CaEu2AsCl3 [P4/mmm] by r2SCAN+rVV10 -> spin polarisation of the current 100 %
SrNp2F11 [Ibam] by r2SCAN+U -> spin polarisation of the current 100 %